Computed values

- Fr2RbRuF6 (Fm-3m): r2SCAN volume of the unit cell 820.8 Å³, number of formula units Z 4, volume per atom 20.52 Å³
- ZrW2HfSi4 (Pm): AM05 volume of the conventional unit cell 122.9 Å³, number of formula units Z 1, volume per atom 15.36 Å³
- Cu2Hf (P6/mmm): r2SCAN cell volume 44.36 Å³, number of formula units Z 1
- Rh2NiCa2 (Immm): r2SCAN cell volume V 194.1 Å³, number of atoms in the cell 10